Computed values

- Cd2HgZnTe4 (space group P1): vdW-DF3-opt1 unit cell volume (8 atoms) 265.0 Å³
- Ni3Zn (space group Pm-3m): PBE unit cell volume 45.79 Å³, number of atoms in the cell 4, volume per atom 11.45 Å³
- Cu2SiSe3 (space group Imm2): HSE06 unit cell volume (12 atoms) 252.5 Å³
- ScGa2N3 (space group Cmc21): HSE06 unit cell volume 294.2 Å³, number of atoms in the cell 24, volume per atom 12.26 Å³
- nickel monophosphide (space group P63/mmc): AM05 unit cell volume (Z = 2) 48.36 Å³, volume per atom 12.09 Å³
- Nb2SiC (space group P63/mmc): MACE-MPA-0 (machine-learned potential) unit cell volume 112.0 Å³, number of formula units Z 2
- SnGe3 (space group R3m): HISS unit cell volume (hexagonal axes) 607.2 Å³, number of atoms in the cell 24
- In2(CO3)3 (space group R-3c): HSE06 unit cell volume (hexagonal axes) 1116 Å³, number of atoms in the cell 84, volume per atom 13.28 Å³
- LuVO3 (space group Pnma): r2SCANh unit cell volume 217.4 Å³, number of atoms in the cell 20
- SrTcO3 (space group C2/m): r2SCAN+D3(BJ)-ATM unit cell volume (20 atoms) 298.1 Å³
- alpha-silver gallate (space group R-3m): r²SCAN unit cell volume (hexagonal axes) 144.4 Å³, number of formula units Z 3, volume per atom 12.03 Å³
- MnFeCoSi (space group F-43m): r²SCAN unit cell volume (16 atoms) 172.2 Å³
- BaPbHfNbO6 (space group I-4m2): r²SCAN unit cell volume (Z = 2) 277.8 Å³
- gadolinium(III) nitride (space group Fm-3m): PBE+D3 unit cell volume 120.4 Å³, number of atoms in the cell 8, volume per atom 15.05 Å³
- ilmenite-type ZnTiO3 (space group R-3): r²SCAN unit cell volume (hexagonal axes, 30 atoms) 309.0 Å³
- LiBaBi (space group P63/mmc): PBEsol unit cell volume (Z = 2) 192.6 Å³
- iron titanium trioxide (space group C2/c): r2SCAN+U unit cell volume 436.4 Å³, number of atoms in the cell 40
- HfTi2Cr2N5 (space group R-3m): r²SCAN (remark: not the ground state) unit cell volume (hexagonal axes) 291.0 Å³, number of atoms in the cell 30, volume per atom 9.701 Å³
- CuCd2As2O8 (space group P-1): PBEsol unit cell volume 177.5 Å³, number of atoms in the cell 13, volume per atom 13.65 Å³
- AgInAt4 (space group I-4): r²SCAN unit cell volume 554.3 Å³, number of formula units Z 2
- TaW2N3 (space group Amm2): MACE-MPA-0 (machine-learned potential) unit cell volume 122.1 Å³, number of formula units Z 2
- YScO4 (space group Cm): r²SCAN unit cell volume (Z = 2) 141.3 Å³, volume per atom 11.78 Å³
- Fr2Tl3I5 (space group C2/m): PET-MAD-S 1.6 (machine-learned potential) unit cell volume (Z = 2) 1011 Å³
- Sr2HFBr2 (space group P-4m2): PET-MAD-S 1.6 (machine-learned potential) unit cell volume (Z = 1) 131.3 Å³, volume per atom 21.89 Å³
- Al2TeS (space group P4/mmm): PET-OMAD-S (machine-learned potential) unit cell volume 83.41 Å³, number of formula units Z 1
- Ca2BeSi2O7 (space group P-421m): r²SCAN unit cell volume 273.8 Å³, number of atoms in the cell 24
- r-boron nitride: r2SCAN+rVV10 unit cell volume (hexagonal axes) 52.48 Å³, number of atoms in the cell 6, volume per atom 8.746 Å³
- BeZnPb2As4 (space group I-42m): PBEsol unit cell volume (16 atoms) 394.6 Å³
- chromous sulfide (space group C2/c): r²SCAN unit cell volume (8 atoms) 133.4 Å³
- SnGeS2 (space group P4/mmm): MACE-MPA-0 (machine-learned potential) unit cell volume 90.89 Å³, number of formula units Z 1
- CaY2Au4Al (space group R-3m): r²SCAN unit cell volume (hexagonal axes) 513.4 Å³, number of atoms in the cell 24
- Zr3Ni2Ga (space group P4/mmm): PET-OMat-S (machine-learned potential) unit cell volume 103.7 Å³, number of atoms in the cell 6